- ThCr2Si2-type LaCo2P2 (space group I4/mmm), pressure: 6 GPa: PBEsol+DMFT γ 27.300 mJ/(mol K²) [measured: LaCo2P2 (I4/mmm) at ambient pressure: Sommerfeld coefficient 19 mJ/(mol K²) (single crystal, C/T vs T^2 plot)]
- PtV2Te6 (space group C2/m): r2SCAN+rVV10 E_hull 191 meV atom⁻¹, cohesive energy of the solid 3.76 eV atom⁻¹, Fermi-level density of states 0.25 per eV per atom, unrenormalised electronic heat capacity coefficient 5.22 mJ/(mol K²), crystallographic density D_x 7.67 g/cm3, formation energy per atom including spin-orbit coupling -0.302 eV atom⁻¹
- YAg5Al2 (space group Immm): DFT (r2SCAN) E_hull 105 meV atom⁻¹, cohesive energy of the solid 3.36 eV atom⁻¹, Fermi-level density of states 0.38 per eV per atom, unrenormalised electronic heat capacity coefficient 7.20 mJ/(mol K²), crystallographic density D_x 7.47 g/cm3
- Pt3Rh (space group Pm-3m), pressure: 2 GPa: PBEsol+DMFT γ 20.304 mJ/(mol K²)
- CuAuIn2Te4 (space group I-4): r2SCAN+rVV10 vib. entropy (50 K) 80.8 J/(mol K), vib. entropy (100 K) 172.0 J/(mol K), vib. entropy (200 K) 294.4 J/(mol K), vib. entropy (298 K) 370.4 J/(mol K), vib. entropy (600 K) 508.0 J/(mol K), vib. entropy (1000 K) 609.6 J/(mol K)
- Y5Ir4Au (space group P4/mmm): DFT (r2SCAN) E_hull 0.0 meV atom⁻¹, cohesive energy of the solid 6.14 eV atom⁻¹, Fermi-level density of states 0.28 per eV per atom, unrenormalised electronic heat capacity coefficient 6.7 mJ/(mol K²), crystallographic density D_x 11.38 g/cm3, formation energy per atom including spin-orbit coupling -0.869 eV atom⁻¹
- Zr2MnGa (space group P4/mmm): DFT (r2SCAN) E_hull 142 meV atom⁻¹, cohesive energy of the solid 4.67 eV atom⁻¹, Fermi-level density of states 0.55 per eV per atom, unrenormalised electronic heat capacity coefficient 5.16 mJ/(mol K²), crystallographic density D_x 6.74 g/cm3
- FeCoNi2 (space group Cmmm): DFT (r2SCAN) E_hull 46 meV atom⁻¹, cohesive energy of the solid 4.75 eV atom⁻¹, Fermi-level density of states 0.65 per eV per atom, unrenormalised electronic heat capacity coefficient 6.12 mJ/(mol K²), crystallographic density D_x 8.84 g/cm3
- Sn4AsTe7 (space group P-3m1): r2SCAN+rVV10 E_hull 8 meV atom⁻¹, cohesive energy of the solid 3.06 eV atom⁻¹, Fermi-level density of states 0.39 per eV per atom, unrenormalised electronic heat capacity coefficient 10.9 mJ/(mol K²), crystallographic density D_x 6.44 g/cm3, formation energy per atom including spin-orbit coupling -0.184 eV atom⁻¹
- ScPd6Pt (space group P4/mmm): DFT (r2SCAN) E_hull 53 meV atom⁻¹, cohesive energy of the solid 4.73 eV atom⁻¹, Fermi-level density of states 1.00 per eV per atom, unrenormalised electronic heat capacity coefficient 18.88 mJ/(mol K²), crystallographic density D_x 11.88 g/cm3, formation energy per atom including spin-orbit coupling -0.448 eV atom⁻¹
- aluminium nitride (AlN) (space group P42/mnm): DFT (r2SCAN) lowest optical phonon frequency at Γ (imaginary shown as negative) 129.8 cm^-1, isotropically averaged linear thermal expansion coefficient (TEC) at 300 K 2.807 ppm/°C, thermodynamic Grüneisen parameter γ_th at 300 K 0.729, C_p at 300 K 29.90 J/(mol K), entropy at 298.15 K 19.978 J/(mol K) [measured: AlN (P63mc): standard entropy 20.8 J/(mol K) (298 K); AlN (wurtzite, P63mc): linear thermal expansion coefficient 4.3 10⁻⁶/K (ceramic, 298 to 673 K), heat capacity 30.6 J/(mol K) (300 K)]
- NaLaFeO4 (space group I4mm): r2SCAN+U E_hull 52 meV atom⁻¹, Fermi-level density of states 0.10 per eV per atom, unrenormalised electronic heat capacity coefficient 1.54 mJ/(mol K²), crystallographic density D_x 5.34 g/cm3
- La2YIr9 (space group R-3m): DFT (r2SCAN) E_hull 36 meV atom⁻¹, cohesive energy of the solid 6.92 eV atom⁻¹, Fermi-level density of states 0.80 per eV per atom, unrenormalised electronic heat capacity coefficient 22.7 mJ/(mol K²), crystallographic density D_x 15.91 g/cm3, formation energy per atom including spin-orbit coupling -0.580 eV atom⁻¹
- ZrMnGe, (001)-oriented film, ~14 Å thick, indexed on the ordered crystal's axes, outermost Zr replaced by Ta: PBEsol+DMFT γ 9.429 mJ/(mol K²)
- Pd3AuZn4 (space group P4/mmm): DFT (r2SCAN) E_hull 8 meV atom⁻¹, cohesive energy of the solid 3.20 eV atom⁻¹, Fermi-level density of states 0.26 per eV per atom, unrenormalised electronic heat capacity coefficient 4.96 mJ/(mol K²), crystallographic density D_x 11.24 g/cm3, formation energy per atom including spin-orbit coupling -0.497 eV atom⁻¹
- Rb3KPd2As2 (space group Pm): r2SCAN+rVV10 E_hull 2 meV atom⁻¹, cohesive energy of the solid 2.76 eV atom⁻¹, Fermi-level density of states 0.31 per eV per atom, unrenormalised electronic heat capacity coefficient 5.84 mJ/(mol K²), crystallographic density D_x 4.66 g/cm3
- Rb2AgPbCl6 (space group P21/c): r2SCAN+rVV10 E_hull 28 meV atom⁻¹, cohesive energy of the solid 3.14 eV atom⁻¹, Fermi-level density of states 0.16 per eV per atom, unrenormalised electronic heat capacity coefficient 3.8 mJ/(mol K²), crystallographic density D_x 4.01 g/cm3, formation energy per atom including spin-orbit coupling -1.537 eV atom⁻¹
- trihafnium tetranitride (Hf3N4) (space group C2/m): DFT (r2SCAN) lowest optical phonon frequency at Γ (imaginary shown as negative) 87.24 cm^-1, isotropically averaged linear thermal expansion coefficient (TEC) at 300 K 5.942 ppm/°C, thermodynamic Grüneisen parameter γ_th at 300 K 1.596, C_p at 300 K 132.23 J/(mol K), entropy at 298.15 K 141.75 J/(mol K)
- CoNi3Cu2 (space group P2/m): PBEsol+DMFT γ 116.16 mJ/(mol K²)
- CsErZnTe3 (space group Cmcm): r2SCAN+rVV10 constant-volume heat capacity at 50 K 84.6 J/(mol K), constant-volume heat capacity at 100 K 125.4 J/(mol K), constant-volume heat capacity at 200 K 142.8 J/(mol K), constant-volume heat capacity at 298 K 146.4 J/(mol K), constant-volume heat capacity at 600 K 148.8 J/(mol K), constant-volume heat capacity at 1000 K 149.4 J/(mol K)
- In4Ga5Bi (space group Pmmn): DFT (r2SCAN) E_hull 97 meV atom⁻¹, cohesive energy of the solid 2.53 eV atom⁻¹, Fermi-level density of states 0.36 per eV per atom, unrenormalised electronic heat capacity coefficient 8.6 mJ/(mol K²), crystallographic density D_x 7.14 g/cm3, formation energy per atom including spin-orbit coupling 0.078 eV atom⁻¹
- CuWS4 (space group P2/c): PBEsol+DMFT γ 8.628 mJ/(mol K²)
- Mg2Ni3Ga2 (space group R-3m): DFT (r2SCAN) E_hull 109 meV atom⁻¹, cohesive energy of the solid 3.55 eV atom⁻¹, Fermi-level density of states 0.36 per eV per atom, unrenormalised electronic heat capacity coefficient 6.02 mJ/(mol K²), crystallographic density D_x 6.14 g/cm3
- trilayer nickelate La-438 (La4Ni3O8), pressure: 6 GPa: PBEsol+DMFT γ 25.86 mJ/(mol K²)